DFT results

Formula & Space group & Method & Result \\
\hline
monoclinic Fe₂MnCl₈ & C2/m, #12 & r2SCAN+U+rVV10 & unit cell volume 564.7 Å³; number of atoms in the cell 22 \\
orthorhombic PdBaO₂ & Cmcm, #63 & r²SCAN & unit cell volume 304.0 Å³; number of formula units Z 4 \\
rhombohedral Al₇P₂As₃Bi₂ & R3m, #160 & GGA-PBEsol & unit cell volume (hexagonal axes) 1025 Å³; number of formula units Z 3 \\
GeSb2STe3 & R3m & DFT-LDA & unit cell volume (hexagonal axes, 21 atoms) 578.5 Å³ \\
cubic WSi₂ & Fm3̄m, #225 & optB88-vdW & unit cell volume (Z = 4) 207.1 Å³; volume per atom 17.26 Å³ \\
monoclinic Al₃Cu₇Ca₂ & P2/m, #10 & r²SCAN & unit cell volume 188.5 Å³; number of formula units Z 1 \\
monoclinic Fe₂Y₂CSi₂ & C2/m, #12 & GGA-PBEsol & unit cell volume (Z = 2) 209.1 Å³ \\
PdGe & P213 & r²SCAN & unit cell volume (Z = 4) 125.7 Å³; volume per atom 15.71 Å³ \\
In6AlP6Sb & R3m & GGA-PBEsol & unit cell volume (hexagonal axes, Z = 3) 1085 Å³ \\
HgAl2S4 & I-4 & HSE & unit cell volume 320.0 Å³; number of formula units Z 2; volume per atom 22.86 Å³ \\
orthorhombic B₃N₂P & Fmm2, #42 & r2SCAN+D3(BJ) & unit cell volume 276.4 Å³; number of atoms in the cell 24 \\
CdZnS2 & P3m1 & Stillinger-Weber (force field) & unit cell volume (4 atoms) 88.61 Å³ \\